Calculated properties

With DFT-PBE, we obtain for NaNbO3 (R3c) a volume of the unit cell (hexagonal axes, Z = 6) of 370.0 Å³.

With DFT-PBEsol, we obtain for In (P6₃/mmc) a volume of the unit cell of 101.1 Å³, a number of atoms in the cell of 4 and a volume per atom of 25.27 Å³.

With SevenNet-0 (machine-learned potential), we obtain for Cd4SSe2Te (P3m1) a volume of the unit cell of 244.0 Å³, a number of atoms in the cell of 8 and a volume per atom of 30.50 Å³.

Calculations on TlFrBr₂ (R3̄m) with mBEEF yield a unit cell volume (hexagonal axes, Z = 3) of 548.0 Å³.

With DFT-r2SCAN, we obtain for Na₂Cd₂GeSn (P6̄m2) a volume of the unit cell of 141.8 Å³, a number of atoms in the cell of 6 and a volume per atom of 23.63 Å³.

Calculations on Sr₃As₂P (P6̄2m) with PET-OMAD-S (machine-learned potential) yield a volume of the unit cell of 348.1 Å³ and a number of formula units Z of 2.

With r2SCAN+rVV10, we obtain for AgKPo (P4/nmm) a volume of the unit cell (Z = 2) of 190.7 Å³.

Calculations on TiCl₂ (R3̄m) with HSE06+D3 yield a unit-cell volume (hexagonal axes, Z = 6) of 342.2 Å³.